β-Mn2V2O7 [C2/m] by GGA-PBE -> net moment 0.00 μB/formula unit
Mg2Cu [Fddd] by r²SCAN -> net moment 0.00 μB/formula unit